Computed values

compound; method; interfacial binding energy (E_b) [meV/Å^2]; interface spacing [angstrom]; interfacial dipole step ΔV [eV]
MgAl2Se4/HfNI heterobilayer; r²SCAN+rVV10; 13.29; 3.716; -0.005
GaSe/MgAl2S4 heterobilayer; r²SCAN+rVV10; 12.06; 3.617; 0.047